r²SCAN+rVV10 gives PtC10N2H8Br2Cl2 [P-1, no. 2] an average partial charge on nitrogen by Bader partitioning of -1.26 e, an average partial charge on hydrogen by Bader partitioning of 0.12 e, an average partial charge on platinum by Bader partitioning of 0.75 e, an average partial charge on carbon by Bader partitioning of 0.19 e, an average partial charge on bromine by Bader partitioning of -0.03 e and an average partial charge on chlorine by Bader partitioning of -0.53 e. DFT (PBEsol) predicts that Pd2Ni [I4/mmm, no. 139] (+1% strain applied along the [001] axis) has an average volume per atom of 13 Å3/atom. r2SCAN meta-GGA gives KTlGeF6 [P312, no. 149] a mean K Bader volume of 19.8 Å3, a mean Tl Bader volume of 33.6 Å3, a mean Ge Bader volume of 5.5 Å3 and a mean F Bader volume of 16.6 Å3. r²SCAN+rVV10 predicts that a V_Se⁰ center in cristobalite-like germanium diselenide [I-42d, no. 122] (selenium chemical potential at its upper limit) has an unrelaxed defect formation energy of 2.25 eV and a variation of the total magnetic moment of 0.0 μB. r2SCAN meta-GGA gives Mo4Si2CN [P-3m1, no. 164] a lowest q = 0 optical phonon frequency ν_opt (minus sign if imaginary) of 35.64 1/cm. r²SCAN + spin-orbit coupling gives SrAg2GeS4 [I222, no. 23] (remark: The undoped crystal's own electrons and holes change the coefficient by 10 μV/K or more up to 10¹⁸ per cm³ at 900 K, and the second set's often at heavier doping and lower temperature too. Those values hang on the gap, and on giving electrons and holes the same relaxation time. r2SCAN usually makes a gap too narrow. HSE06 gives these bands a gap of 1.41 eV) a relaxation-time-normalized electrical conductivity of the undoped crystal parallel to the a axis at 600 K of 0.0010 ×10¹⁸ per Ω m s, a relaxation-time-normalized electrical conductivity of the undoped crystal parallel to the a axis at 900 K of 0.029 ×10¹⁸ per Ω m s, a σbb/τ at zero doping and T = 600 K of 0.00078 ×10¹⁸ per Ω m s, a σbb/τ at zero doping and T = 900 K of 0.022 ×10¹⁸ per Ω m s, a c-axis electrical conductivity per relaxation time σ/τ of the undoped material at 600 K of 0.00045 ×10¹⁸ per Ω m s and a c-axis electrical conductivity per relaxation time σ/τ of the undoped material at 900 K of 0.013 ×10¹⁸ per Ω m s. r²SCAN+rVV10 predicts that K2U2SnSe6 [C2/m, no. 12] has a heat of formation of -1.4 eV/atom. r²SCAN+U+rVV10 predicts that Co2(TeO3)Cl2 [P21/m] has a mean Co Bader volume of 9.7 Å3, a mean Te Bader volume of 19.6 Å3, a mean Cl Bader volume of 27.0 Å3 and a mean O Bader volume of 12.8 Å3. r²SCAN+rVV10 and HSE06 gives K2MnTe2 [Ibam, no. 72] a high-frequency dielectric constant of 4.24, an ε_ion of 2.78, a refr. index of 2.06, a double refraction of 0.171, an electronic zero-frequency reflectivity R(0) of 0.120 and an electronic dipole polarizability of 22.0 Å³ per formula unit. r²SCAN+rVV10 gives amorphous aluminum silicon oxynitride (Al0.5Si0.5O0.912N0.559) (remark: a learned potential made the glass; this method failed its lab check; its conductivities tend to be low) a thermal conductivity (Allen-Feldman, 600 K) of 1.57 W/mK. r²SCAN+rVV10 predicts that ZnGa3Sb4 [I-42m, no. 121] has an ε′(633 nm) of 12 and an ε2 at 633 nm of 5.7. r²SCAN+U gives MgFe2PdO6 [R3, no. 146] a ratio of bulk modulus to shear modulus of 2.24, a vl of 7.66 km s⁻¹, a transverse sound velocity of 4.05 km s⁻¹, a Debye sound velocity vD of 4.53 km s⁻¹, a characteristic Debye temperature Θ of 620 K and a minimum lattice thermal conductivity κ_min of 1.9 W/mK. r2SCAN meta-GGA predicts that Rb(O2)3 [C2/c] has a distance to the convex hull of 0.0 meV per atom, a crystal binding energy relative to isolated atoms of 2.98 eV/atom and a density of 2.82 g/cm3. r²SCAN+U predicts that Cr2AsO6 [P42/mnm, no. 136] has a Cr 3d partial density of states at the Fermi level per eV per Cr atom of 0.49, an As 4s partial density of states at the Fermi level per eV per As atom of 0.001, an As 4p partial density of states at the Fermi level per eV per As atom of 0.010 and an O 2p partial density of states at the Fermi level per eV per O atom of 0.15. r2SCAN meta-GGA predicts that HfV4In [F-43m, no. 216] has a modulus of the V atomic spin moment with SO coupling of 0.99 μB. r2SCAN meta-GGA predicts that scheelite strontium tungstate [I41/a, no. 88] (temp. 600 K) has a frequency below which phonons contribute 50% of κL of 49 1/cm and a frequency below which phonons contribute 90% of κL of 288 1/cm. HSEsol predicts that MgBeH4 [Pnma, no. 62] has a net magnetization of 0.0 μB per atom. r²SCAN+rVV10 gives the (110) surface of MgHg2Te3 [Cmc21, no. 36] (MgHgTe2 termination above Hg2Te2) a γ_surf of 0.3 J/m2. r2SCAN meta-GGA predicts that TiIr4Zn2Ge [P4/mmm, no. 123] (remark: metallic, and in good metals electrons carry most of the heat) has a ratio of bulk modulus to shear modulus of 4.51, a vl of 4.55 km s⁻¹, a transverse sound velocity of 1.88 km s⁻¹, a Debye sound velocity vD of 2.13 km s⁻¹, a characteristic Debye temperature Θ of 264 K and a minimum lattice thermal conductivity κ_min of 0.80 W/mK. r²SCAN+rVV10 gives Y4C2Se [R-3m, no. 166] a lightness in the CIE L*a*b* color space of 63, a CIELAB a* of 2, a CIELAB yellow-blue coordinate b* of -3 and a C* (CIELAB color) of 3. r²SCAN+rVV10 with HSE06 band edges predicts that rhombohedral SmSI(0001) contacted by cubic scandium trialuminide (110) (remark: this method failed a lab check: a barrier's change between two metals on one substrate; 4f levels left out) has an electron barrier height of 0.40 eV and a hole barrier height of 2.78 eV. r2SCAN meta-GGA predicts that LaIr2Zn4 [P42/mnm] has a La 5d partial density of states at the Fermi level per eV per La atom of 0.42, a La 4f partial density of states at the Fermi level per eV per La atom of 0.059, an Ir 5d partial density of states at the Fermi level per eV per Ir atom of 0.35 and a Zn 3d partial density of states at the Fermi level per eV per Zn atom of 0.011. r2SCAN meta-GGA gives ZrMn2 [P63/mmc, no. 194] a Zr root mean square displacement (1D RMSD) at 298 K of 0.067 angstrom and a Mn root mean square displacement (1D RMSD) at 298 K of 0.072 angstrom. r2SCAN meta-GGA predicts that the (001) surface of CsNaMoO4·2H2O [P212121, no. 19] (Na termination above O) has a γ_surf of 0.3 J/m2. r²SCAN+rVV10 gives amorphous As31S43Se26 (remark: a learned potential made the glass) a density of 3.483 g/cm3, an E-modulus of 14.4 GPa, a ⟨CN⟩ of 2.30, a mean bond length of 2.303 angstrom and an energy of formation ΔEf of -0.0192 eV/atom. HSE06 hybrid DFT gives Pd3PtS4 [Fmmm, no. 69] a calculated energy band gap of 1.0 eV. r²SCAN+rVV10 gives SrScSb [P4/nmm, no. 129] a mean Sr Bader volume of 22.1 Å3, a mean Sc Bader volume of 17.4 Å3 and a mean Sb Bader volume of 50.0 Å3. HSE12 gives Ti4CoAg3 [P4/mmm] a net magnetization of 0.6 μB per atom. r²SCAN+rVV10 predicts that amorphous Hf53Sr47 oxide (remark: a learned potential made the glass) has an average Born effective charge of Hf of 4.46 e, an average Born effective charge of O of -2.32 e and an average Born effective charge of Sr of 2.51 e. r2SCAN meta-GGA gives BaCaAg2As2 [P-3m1, no. 164] (under biaxial strain of -1% in the (11-20) plane) a lowest q = 0 optical phonon frequency ν_opt (minus sign if imaginary) of 39.84 1/cm. HSE06 hybrid DFT gives the (110) surface of Ir3Si7 [Im-3m, no. 229] (Si termination above IrSi2, from the bulk band edges) a VBM depth below vacuum of 4.8 eV. HSEsol gives Sr7NiGa16Te16Se16 [P2, no. 3] a net magnetization of 0.0 μB per atom.